| Formula | Symmetry | Method | Result |
|---|---|---|---|
| tetragonal Y₂Zr₂GeSi | P4mm, No. 99 | GGA-PBEsol | unit-cell volume 133.1 Å³; number of formula units Z 1; volume per atom 22.18 Å³ |
| monoclinic Pr₂MnRhO₆ | P2₁/c, No. 14 | PBE+U | unit-cell volume (20 atoms) 251.0 Å³; volume per atom 12.55 Å³ |
| Ba2UCoO6 | Fm-3m | MACE-MPA-0 (machine-learned potential) | unit-cell volume 609.9 Å³; number of formula units Z 4 |
| Mg4ScPS4 | Cmmm | HSE | unit-cell volume (80 atoms) 1434 Å³; volume per atom 17.92 Å³ |